[WC] Cs3Li3P2 (R-3m): unit cell volume (hexagonal axes) = 733.5 Å³, number of formula units Z = 3
[SevenNet-l3i5 (machine-learned potential)] MgHf2O5 (Cmcm): unit cell volume (32 atoms) = 431.1 Å³
[PBE] InGa2Sb3 (Imm2): unit cell volume = 385.0 Å³, number of formula units Z = 2
[PBEsol] NpCuNO (P4/nmm): unit cell volume (Z = 2) = 91.60 Å³
[r2SCAN+rVV10] C6H12N2O4 (P21): unit cell volume = 390.2 Å³, number of atoms in the cell = 48
[r²SCAN] CsNa4Ag3F12 (Im-3): unit cell volume (Z = 2) = 581.2 Å³, volume per atom = 14.53 Å³
[LDA] rutile HfO2 (P4_2/mnm): unit cell volume (6 atoms) = 72.37 Å³
[PBEsol] MoRu8 (I4/mmm): unit cell volume (18 atoms) = 244.7 Å³
[PBEsol] Rb6BaSnNb6O21 (R3): unit cell volume (hexagonal axes, Z = 3) = 1403 Å³
[PBE0] Ca(OH)F (P2_13): unit cell volume (Z = 4) = 185.9 Å³
[r²SCAN] YZrAl6 (P4/mmm): unit cell volume (8 atoms) = 143.8 Å³
[PBE+U] LiGdMo2O8 (P2/c): unit cell volume = 307.0 Å³, number of formula units Z = 2, volume per atom = 12.79 Å³
[r2SCAN+D3(BJ)-ATM+SOC] W4Ti3 (R3m): unit cell volume (hexagonal axes) = 333.0 Å³, number of atoms in the cell = 21
[r2SCAN+rVV10] La2HfTe4S (Pbam): unit cell volume = 469.9 Å³, number of atoms in the cell = 16
[PET-OMat-S (machine-learned potential)] TaNbN2 (C2): unit cell volume = 264.8 Å³, number of atoms in the cell = 24
[vdW-DF3-opt2] BaAg2Al (R-3m): unit cell volume (hexagonal axes, 12 atoms) = 316.2 Å³